DFT results

## GaAs(110) on top of Ge(110)
r2SCAN+rVV10 results
remark: this method missed its lab check
conduction-band offset (GaAs minus Ge): 0.00 eV
measured: the interface of Ge with GaAs: conduction band offset 0.268 eV (GaAs's edge is the higher, 300 K)

## Pm-3m Ca3BiN(100) on I4/mmm Ca4As2O(001)
r2SCAN+rVV10 with HSE06 band edges results
conduction-band offset (Ca<sub>3</sub>BiN minus Ca<sub>4</sub>As<sub>2</sub>O): -0.35 eV